Computed values

Task: estimate the r2SCAN+U, harmonic result for Li4WO5 (P-1).
Answer: r2SCAN+U top-to-bottom frequency ratio of the first phonon gap (1 if gapless) 1, zero-point energy (r2SCAN+U) 72.6 meV atom⁻¹ and S_vib (298 K, r2SCAN+U) 163 J/(mol K)

Task: estimate the harmonic phonons (r2SCAN+U, with PBEsol+U's Born charges) result for warwickite-type MgFeO(BO3).
Answer: r2SCAN+U top-to-bottom frequency ratio of the first phonon gap (1 if gapless) 1.02, zero-point energy (r2SCAN+U) 91.6 meV atom⁻¹, S_vib (298 K, r2SCAN+U) 99.4 J/(mol K) and phonon heat capacity at 298 K in the harmonic approximation (r2SCAN+U) 115.5 J/(mol K)

Task: estimate the harmonic phonons (r2SCAN+U, with PBEsol+U's Born charges) result for lithium vanadium oxide (LiV4O10) (No. 4) (element: O).
Answer: r2SCAN+U top-to-bottom frequency ratio of the first phonon gap (1 if gapless) 1.02, zero-point energy (r2SCAN+U) 74.8 meV atom⁻¹, S_vib (298 K, r2SCAN+U) 285 J/(mol K), phonon heat capacity at 298 K in the harmonic approximation (r2SCAN+U) 272 J/(mol K), O-projected average phonon frequency ω_avg (r²SCAN+U) 432 cm-1 and average force constant of oxygen (r²SCAN+U) 248 N/m

Q: What does harmonic phonons (r2SCAN+U, with PBEsol+U's Born charges) give for ZnCrF6 (R-3)?
A: The r2SCAN+U top-to-bottom frequency ratio of the first phonon gap (1 if gapless) is 1.03, the zero-point energy (r2SCAN+U) is 55.7 meV atom⁻¹, the S_vib (298 K, r2SCAN+U) is 183.2 J/(mol K) and the phonon heat capacity at 298 K in the harmonic approximation (r2SCAN+U) is 164.0 J/(mol K).

Q: What does harmonic phonons (r2SCAN+U, with PBEsol+U's Born charges) give for iron tungsten molybdenum oxide (Fe2W2MoO12) (No. 60)?
A: The r2SCAN+U top-to-bottom frequency ratio of the first phonon gap (1 if gapless) is 1.92, the zero-point energy (r2SCAN+U) is 71.5 meV atom⁻¹, the S_vib (298 K, r2SCAN+U) is 376 J/(mol K) and the phonon heat capacity at 298 K in the harmonic approximation (r2SCAN+U) is 314 J/(mol K).

Task: estimate the harmonic phonons (r2SCAN+U, with PBEsol+U's Born charges) result for SrNi2(AsO4)2 (R-3).
Answer: r2SCAN+U top-to-bottom frequency ratio of the first phonon gap (1 if gapless) 1.18, zero-point energy (r2SCAN+U) 70.2 meV atom⁻¹, S_vib (298 K, r2SCAN+U) 264 J/(mol K) and phonon heat capacity at 298 K in the harmonic approximation (r2SCAN+U) 242 J/(mol K)

Task: estimate the harmonic phonons (r2SCAN+U, with PBEsol+U's Born charges) result for NiTiTeO6 (No. 102).
Answer: r2SCAN+U top-to-bottom frequency ratio of the first phonon gap (1 if gapless) 1.02, zero-point energy (r2SCAN+U) 74.9 meV atom⁻¹, S_vib (298 K, r2SCAN+U) 143.1 J/(mol K) and phonon heat capacity at 298 K in the harmonic approximation (r2SCAN+U) 162.9 J/(mol K)

Task: estimate the r2SCAN+U, harmonic result for zinc platinum oxide (ZnPt3O6) (No. 65) (element: Zn).
Answer: r2SCAN+U top-to-bottom frequency ratio of the first phonon gap (1 if gapless) 1.03, zero-point energy (r2SCAN+U) 72.5 meV atom⁻¹, S_vib (298 K, r2SCAN+U) 186 J/(mol K), mean zinc vibration frequency ⟨ω⟩ at the r²SCAN+U level 138 cm-1, average force constant of zinc (r²SCAN+U) 82 N/m and RMS displacement of Zn along one axis at 0 K (r2SCAN+U) 0.0457 Å

Experiment gives MnMoO4 (C2/m) a standard entropy of 31.5 cal/(mol K) (298 K) and a heat capacity of 124.1 J/(mol K) (298 K).
Task: estimate the harmonic phonons (r2SCAN+U, with PBEsol+U's Born charges) result for MnMoO4 (Cmcm).
Answer: r2SCAN+U top-to-bottom frequency ratio of the first phonon gap (1 if gapless) 1.75, zero-point energy (r2SCAN+U) 68.3 meV atom⁻¹, S_vib (298 K, r2SCAN+U) 129.0 J/(mol K) and phonon heat capacity at 298 K in the harmonic approximation (r2SCAN+U) 113.4 J/(mol K)

Task: estimate the harmonic phonons (r2SCAN+U, with PBEsol+U's Born charges) result for MgMo2O4 (Fd-3m).
Answer: r2SCAN+U top-to-bottom frequency ratio of the first phonon gap (1 if gapless) 1.06, zero-point energy (r2SCAN+U) 68.8 meV atom⁻¹, S_vib (298 K, r2SCAN+U) 121.1 J/(mol K) and phonon heat capacity at 298 K in the harmonic approximation (r2SCAN+U) 131.6 J/(mol K)

Task: estimate the harmonic phonons (r2SCAN+U, with PBEsol+U's Born charges) result for Fe4O5 (Cmcm).
Answer: r2SCAN+U top-to-bottom frequency ratio of the first phonon gap (1 if gapless) 1, zero-point energy (r2SCAN+U) 59.9 meV atom⁻¹, S_vib (298 K, r2SCAN+U) 176.4 J/(mol K), phonon heat capacity at 298 K in the harmonic approximation (r2SCAN+U) 180.9 J/(mol K) and harmonic CV per unit volume at 298 K from r2SCAN with a Hubbard U correction 3.321 MJ/(m³·K)